r2SCAN predicts that Sc2Ti4N3S3 (C2/c, monoclinic) has a distance to the convex hull of 111 meV per atom, a cohesion energy of 6.04 eV/atom, a DOS(E_F) of 0.43 per eV per atom, a bare electronic specific heat coefficient γ of 12.1 mJ/(mol K²) and a density of 4.53 g/cm³. r2SCAN gives Ti2Sn3 (Cmce, orthorhombic) a distance to the convex hull of 0.0 meV per atom, a cohesion energy of 4.13 eV/atom, a DOS(E_F) of 0.39 per eV per atom, a bare electronic specific heat coefficient γ of 4.65 mJ/(mol K²), a density of 7.17 g/cm³ and an energy of formation including the spin-orbit interaction of -0.301 eV/atom. r2SCAN gives Zr4GaAsN2 (P-6m2, hexagonal) a distance to the convex hull of 112 meV per atom, a cohesion energy of 6.13 eV/atom, a DOS(E_F) of 0.36 per eV per atom, a bare electronic specific heat coefficient γ of 6.72 mJ/(mol K²) and a density of 6.97 g/cm³. r2SCAN predicts that Zr4PN2 (Cmcm, orthorhombic) has a distance to the convex hull of 97 meV per atom, a cohesion energy of 6.67 eV/atom, a DOS(E_F) of 0.41 per eV per atom, a bare electronic specific heat coefficient γ of 6.72 mJ/(mol K²) and a density of 6.69 g/cm³. r2SCAN gives Pt2CuB2 (I4/mmm) a distance to the convex hull of 46 meV per atom, a cohesion energy of 5.68 eV/atom, a DOS(E_F) of 0.18 per eV per atom, a bare electronic specific heat coefficient γ of 2.15 mJ/(mol K²), a density of 13.74 g/cm³ and an energy of formation including the spin-orbit interaction of -0.147 eV/atom. r2SCAN gives Y3Co6Ge5 (Pmmn, orthorhombic) a distance to the convex hull of 58 meV per atom, a cohesion energy of 4.77 eV/atom, a DOS(E_F) of 0.41 per eV per atom, a bare electronic specific heat coefficient γ of 13.4 mJ/(mol K²) and a density of 7.29 g/cm³. r2SCAN predicts that AgZn6Al3 (P-3m1, trigonal) has a distance to the convex hull of 30 meV per atom, a cohesion energy of 2.24 eV/atom, a DOS(E_F) of 0.25 per eV per atom, a bare electronic specific heat coefficient γ of 6.0 mJ/(mol K²) and a density of 6.36 g/cm³. r2SCAN gives YNi5 (P6/mmm) a distance to the convex hull of 0.0 meV per atom, a cohesion energy of 4.86 eV/atom, a DOS(E_F) of 0.72 per eV per atom, a bare electronic specific heat coefficient γ of 10.14 mJ/(mol K²) and a density of 7.99 g/cm³. In experiments on it, the Sommerfeld coefficient is 36.42 mJ/(mol K²) (Haucke compound, polycrystal, low-temperature calorimetry) and the density is 7.76 g/cm³ (CaCu5 type, X-ray density from lattice constants). r2SCAN predicts that Mg3TiNi2 (Fd-3m, cubic) has a distance to the convex hull of 0.0 meV per atom, a cohesion energy of 3.44 eV/atom, a DOS(E_F) of 0.43 per eV per atom, a bare electronic specific heat coefficient γ of 6.12 mJ/(mol K²) and a density of 4.09 g/cm³. r2SCAN predicts that Zr2PdSb (P21/m, monoclinic) has a distance to the convex hull of 93 meV per atom, a cohesion energy of 5.24 eV/atom, a DOS(E_F) of 0.65 per eV per atom, a bare electronic specific heat coefficient γ of 6.16 mJ/(mol K²), a density of 8.04 g/cm³ and an energy of formation including the spin-orbit interaction of -0.731 eV/atom. r2SCAN+rVV10 gives LaTe (lanthanum monotelluride) (P63/mmc, hexagonal) a distance to the convex hull of 85 meV per atom, a cohesion energy of 5.12 eV/atom, a DOS(E_F) of 0.63 per eV per atom, a bare electronic specific heat coefficient γ of 2.96 mJ/(mol K²), a density of 6.42 g/cm³ and an energy of formation including the spin-orbit interaction of -1.752 eV/atom. In experiments on LaTe (Fm-3m), the formation enthalpy is -279.2 kJ/mol (298 K, Knudsen effusion mass spectrometry). In experiments on LaTe (NaCl type, Fm-3m), the Sommerfeld coefficient is 5.24 mJ/(mol K²) (separated from specific heat at medium temperatures). In experiments on LaTe (cubic, Fm-3m), the density is 6.68 g/cm³ (theoretical density). r2SCAN gives Mg2RhAu5 (Pbam, orthorhombic) a distance to the convex hull of 0.0 meV per atom, a cohesion energy of 3.65 eV/atom, a DOS(E_F) of 0.21 per eV per atom, a bare electronic specific heat coefficient γ of 4.00 mJ/(mol K²), a density of 14.26 g/cm³ and an energy of formation including the spin-orbit interaction of -0.426 eV/atom. r2SCAN predicts that Ca5CuIn4 (P4/mmm) has a distance to the convex hull of 54 meV per atom, a cohesion energy of 2.84 eV/atom, a DOS(E_F) of 0.48 per eV per atom, a bare electronic specific heat coefficient γ of 11.3 mJ/(mol K²) and a density of 4.43 g/cm³. r2SCAN gives HfZr2TiN4 (P2/m, monoclinic) a distance to the convex hull of 60 meV per atom, a cohesion energy of 7.10 eV/atom, a DOS(E_F) of 0.35 per eV per atom, a bare electronic specific heat coefficient γ of 6.64 mJ/(mol K²), a density of 8.51 g/cm³ and an energy of formation including the spin-orbit interaction of -1.897 eV/atom. r2SCAN gives V6W2Al (C2/m) a distance to the convex hull of 93 meV per atom, a cohesion energy of 5.35 eV/atom, a DOS(E_F) of 1.00 per eV per atom, a bare electronic specific heat coefficient γ of 21.24 mJ/(mol K²), a density of 9.18 g/cm³ and an energy of formation including the spin-orbit interaction of -0.063 eV/atom. r2SCAN predicts that NiRhZn4 (C2/m, monoclinic) has a distance to the convex hull of 72 meV per atom, a cohesion energy of 2.93 eV/atom, a DOS(E_F) of 0.32 per eV per atom, a bare electronic specific heat coefficient γ of 4.50 mJ/(mol K²) and a density of 9.08 g/cm³.